SevenNet-0 (machine-learned potential) predicts that monoclinic Fe$_{3}$Ni$_{2}$Pd$_{4}$ (space group C2/m, #12) has a conventional cell volume of 239.8 Å³ and a number of atoms in the cell of 18.